crystal & symmetry & system & method & remark & result \\
\hline
ZrTiSn & I4/mmm, tetragonal & - & DFT-r2SCAN & - & PDOS(E_F) of zirconium 4d orbitals per eV per atom of Zr 0.75; PDOS(E_F) of titanium 3d orbitals per eV per atom of Ti 0.67; PDOS(E_F) of tin 5s orbitals per eV per atom of Sn 0.003; PDOS(E_F) of tin 5p orbitals per eV per atom of Sn 0.081 \\
Hf2NbSi2 & P4/mbm, tetragonal & (100) face, terminated by half a layer of Nb, with Si beneath & DFT-r2SCAN & - & E_vac − E_F 3.98 eV \\
Al0.25Ga0.75As0.4375Sb0.5625/AlAsSb (Sb content 56.25%) on InP(110) & - & - & HSE06 + spin-orbit coupling & - & conduction band step from Al0.25Ga0.75As0.4375Sb0.5625 to AlAs0.4375Sb0.5625 0.026 eV; valence band step from AlAs0.4375Sb0.5625 to Al0.25Ga0.75As0.4375Sb0.5625 0.324 eV; calculated band gap E_g of Al0.25Ga0.75As0.4375Sb0.5625 1.049 eV; calculated band gap E_g of AlAs0.4375Sb0.5625 1.399 eV \\
K2Zn3AlF12 & R-3m, rhombohedral & - & DFT-r2SCAN & - & magnitude of e²qQ/h at the Zn site 10.5 MHz; highest nuclear quadrupole resonance frequency of zinc 3.15 MHz; EFG V_zz (Al) 0.21 ×10²¹ V/m²; EFG asymmetry parameter η at the Al site 0.00; magnitude of e²qQ/h at the Al site 0.752 MHz; highest nuclear quadrupole resonance frequency of aluminum 0.226 MHz \\
BaNi2P2 & I4/mmm, tetragonal & +3.6% biaxial strain in the (001) plane & DFT-PBEsol & - & lowest optical phonon frequency at Γ (imaginary shown as negative) 40.44 cm-1 \\
C2O3F6 & P-1, triclinic & - & r²SCAN+rVV10 & - & effective mass of holes at an angle of 2° to [10−1] 11 m0 \\
NbV2Co9 & P4/mmm & - & r²SCAN + spin-orbit coupling & - & Nb orbital moment for magnetization along the c axis -0.005 μB; V orbital moment for magnetization along the c axis -0.015 μB; Nb orbital magnetic moment (spin quantization axis along a) -0.007 μB; V orbital magnetic moment (spin quantization axis along a) -0.014 μB \\
ordered GaTe0.5Se0.5 & P-1, triclinic & Se_Ga^{0} (site 4 of 4), 32-atom cell, from the pure elements & DFT (LDA) & doubtful: it includes the strain energy of another functional's geometry & defect formation energy 1.73 eV \\
Zn3BN3 & P4/mmm & - & DFT (LDA) & - & lowest optical phonon frequency at Γ (imaginary shown as negative) 80.54 cm-1 \\
P63/mmc CuAlO2(10-10) on Fm-3m PbSe(111) & - & - & r²SCAN+rVV10 & - & interface separation energy 0.31 J m⁻²; minimum interfacial distance 2.85 Å; interface dipole 0.10 eV \\
Nb3MnP4 & P63/mmc & - & r²SCAN+rVV10 & - & crystallographic density D_x 5.95 g/cc; energy above the lowest-energy combination of other phases 138 meV/atom; cohesive energy per atom 5.60 eV per atom; density of states at the Fermi level 0.52 per eV per atom \\
Cu2GeO3 & Ama2, orthorhombic & - & DFT-HSE06 & - & calculated minimum vertical gap between the valence and conduction bands 2.43 eV; crystallographic density D_x 3.44 g/cc; energy above the lowest-energy combination of other phases 71 meV/atom \\
SrFe3(P2O7)2 & P21/c, monoclinic & - & DFT-HSE06 & - & calculated minimum vertical gap between the valence and conduction bands 4.01 eV \\
CrIr3 & Pm-3m, cubic & - & r²SCAN+SOC & - & net magnetization 0.34 μB per atom \\
HfVInC & P63mc, hexagonal & - & DFT-r2SCAN & - & EFG V_zz (Hf) 16.4 ×10²¹ V/m²; EFG asymmetry parameter η at the Hf site 0.00; magnitude of e²qQ/h at the Hf site 1335 MHz; highest nuclear quadrupole resonance frequency of hafnium 286 MHz; EFG V_zz (V) 0.11 ×10²¹ V/m²; EFG asymmetry parameter η at the V site 0.00 \\
ZnAlON & Pmm2, orthorhombic & - & DFT-r2SCAN & - & average volume per atom 11.0 Å³ per atom \\